Simulation summary

Calculations on LaBr3(10-10)/GaAs(111)B with r2SCAN+rVV10 with HSE06 band edges yield a valence band step from GaAs to LaBr3 of -3.06 eV and a conduction band step from GaAs to LaBr3 of 0.0369 eV.